Computed values

When tetragonal TiMoAl6 [P4/mmm, No. 123] is calculated with r2SCAN, the spectral reflectance R(λ) at 450 nm is 56 %, the spectral reflectance R(λ) at 550 nm is 50 %, the spectral reflectance R(λ) at 633 nm is 51 % and the spectral reflectance R(λ) at 650 nm is 53 %. When monoclinic Sr2ZnF6 [P21/c, No. 14] is calculated with r²SCAN shifted to the HSE06 gap, the photon energy hν at the 1 per micron onset of direct absorption is 9.00 eV, the computed absorption onset energy minus bandgap is 1.22 eV, the photon energy hν at the 10 per micron onset of direct absorption is 9.43 eV, the direct contribution to the absorption coefficient at 589 nm is 0.00 per μm and the ideal solar cell efficiency η (thickness L = 0.5 μm, direct absorption) is 0.0 %. We ran PBEsol on neutral Mn_Se in tetragonal CuMn2InSe4 [I-42m, No. 121] (32-atom cell) (remark: doubtful: the moment doesn't fit the electron count, so bands are partly filled on this k-mesh) and found that its total spin magnetic moment of the cell is 4.334 μB and its maximum spin magnetic moment on a single atom is 4.071 μB. We ran PBEsol on cubic PdPtGe [F-43m, No. 216] (remark: without LO-TO splitting) and found that its top zone-centre optical mode is 225 1/cm. When orthorhombic CaGe3 [Cmcm, No. 63] is calculated with r2SCAN, the elastic shear modulus is 36 GPa and the Young's modulus (Y) is 89 GPa. When Ag substituting for Rh in YRh4B4 [P42/nmc] (12.5% Ag) is calculated with SG4, the mean density of states in a window of roughly ±0.4 eV centred on E_F is 0.390 states/eV per atom. When monoclinic Al3AsTe3 [Cm, No. 8] is calculated with HSE06+SOC, the undoped Seebeck coefficient at 600 K in the density-of-states scattering model is -643 μV/K and the undoped Seebeck coefficient at 900 K in the density-of-states scattering model is -403 μV/K. We ran r2SCAN on rhombohedral dysprosium aluminum borate [R32, No. 155] and found that its largest longitudinal component of the piezoelectric stress tensor in any direction is 0.95 C/m², its maximum d_33 over all directions is 5.7 pC/N, its largest shear piezoelectric strain coefficient is 12.8 pC/N, its hydrostatic charge coefficient d_h (absolute value) is 0.0 pC/N, its longitudinal piezoelectric g constant maximised over direction is 57.2 mV m/N and its maximum k_t² is 2.5 %.